Task: estimate the SCAN+rVV10 result for phosphorus incorporated on the sulfur sublattice (site 1 of 3) in MoReS3Te (space group Pm) (P doping level: 8.33%) (remark: doubtful: the cells may differ in a second way, such as a distortion that only some of them made, so their differences needn't come from the stated change).
Answer: density of states within about 0.4 eV of the Fermi level 0.318 states/eV per atom